- La2Rh5Cu5 intermetallic (Pmmm, no. 47): r2SCAN abs. cross section per particle volume (small sphere in water, 400–700 nm) 16 μm²/μm³, abs. cross section per particle volume (small sphere in water, 700–1350 nm) 3.8 μm²/μm³
- LiTiNO (P-6m2, no. 187), on the lattice of LiZrNO: LDA calculated E_g^dir 0.488 eV